We ran MACE-MPA-0 (machine-learned potential) on rhombohedral MgCd2Zn4Te7 (R3m) and found that its volume per atom is 32.4 Å³ per atom.

When orthorhombic Hf3TaCN3 (Pmmm) is calculated with DFT (LDA), the volume per atom is 11.1 Å³ per atom.

When tetragonal Zn2SnS4 (I-42m) is calculated with DFT-r2SCAN, the volume per atom is 22.5 Å³ per atom.

When monoclinic ordered Mg0.5Hg0.5Se (C2/m) is calculated with DFT-PBEsol, the volume per atom is 24.1 Å³ per atom.